Calculated properties

crystal, space group, system, functional, remark, result
Ga1 In1 S3 Se1 Zn1, P1, -, r2SCAN, -, electron effective mass mn* (density of states) 0.22 m_e; effective density of states for electrons at T = 300 K 2.6e+18 per cm³; ΔE to next CB 1.35 eV; hole effective mass mh* 1.0 m_e; hole density-of-states effective mass 2.1 m_e; 300 K effective density of valence-band states NV 7.4e+19 per cm³
beta-PdZn, P4/mmm, -, r2SCAN, -, DOS at EF 0.20 per eV per atom
Zr3TaRu4B8 (zirconium tantalum ruthenium boride), Pm, -, r2SCAN, -, G 129.8 GPa; Young's modulus 333 GPa
Ti2AlN (titanium aluminum nitride), R3m, "(01-12) surface, Al termination above Ti and, on the other side, Ti termination above N, Ti and Al", r2SCAN, -, mean surface excess energy per unit area 1.92 J m⁻²; mean surface stress (fxx + fyy)/2 (tension positive) 0.8 N/m
O9 Rb1 Si3 Ta1, P-6c2, -, r2SCAN, -, number of 4p electrons per rubidium atom in filled states 6.0; centre of gravity of the occupied Rb 4p states with respect to the top of the valence band -8.22 eV; number of 5d electrons per tantalum atom in filled states 2.3; centre of gravity of the occupied Ta 5d states with respect to the top of the valence band -3.98 eV; number of 3p electrons per silicon atom in filled states 0.9; centre of gravity of the occupied Si 3p states with respect to the top of the valence band -4.52 eV
BaSb2O6(10-12) with a Cu2ZnSnS4(100) overlayer, -, -, r²SCAN+rVV10, -, smallest cross-interface atomic separation 2.02 angstrom
Hf2TaVS4Se4, C2/m, -, r2SCAN, doubtful: it includes the strain energy of another functional's geometry, mixing energy relative to HfTaS2Se2 and HfVS2Se2 in the P2/m structure -40.77 meV/atom
F3 Nb1 O3 Ta1, R3m, -, r2SCAN, -, transport spin polarization (negative if minority spins dominate) 0.00 %; lowest plasma frequency ωp along any direction 0.89 eV; ωp (maximum over directions) 3.32 eV; ρ0λ 29.2 10⁻¹⁶ Ω m²; ρ × λ (best axis) 20.2 10⁻¹⁶ Ω m²; highest ρλ among the transport axes 271.0 10⁻¹⁶ Ω m²
K2 O14 Pu3 Se2, P-1, -, r2SCAN, -, convex hull distance ΔE_hull 0.0 meV/atom; energy of cohesion 4.87 eV per atom; volumetric mass density 5.60 g cm⁻³; E_form (SOC) -2.234 eV per atom
Ni-Co compound NiCo3, Pmmm, -, r²SCAN+rVV10, -, magnetization M 1.57 Bohr magnetons per atom
Ca2IrC2 (calcium iridium carbide), P-3m1, -, r2SCAN, -, Drude plasma energy ħΩ_p 3.69 eV; √⟨v_F²⟩ 4.67 ×10⁵ m/s; ρλ 19.4 ×10⁻¹⁶ Ω m²; lowest plasma frequency ωp 2.29 eV; max. plasma freq. 5.52 eV; ρλ along the most favorable axis 10.1 ×10⁻¹⁶ Ω m²
LiVF3 (lithium vanadium fluoride), R3c, temperature: 300, r²SCAN+U, without scattering by spins, "lattice thermal conductivity along the most conductive direction at 300 K (BTE, r2SCAN+U) 3.74 W/(m·K); average lattice thermal conductivity of the isotopically pure crystal at 300 K (BTE, r2SCAN+U) 3.57 W/(m·K); lattice thermal conductivity along the a axis at 300 K from the Boltzmann transport equation with r2SCAN+U 3.46 W/(m·K); r2SCAN+U phonon thermal conductivity in the b direction at 300 K from the Boltzmann transport equation 3.46 W/(m·K); phonon thermal conductivity in the c direction at 300 K from the BTE with r2SCAN+U force constants 3.74 W/(m·K)"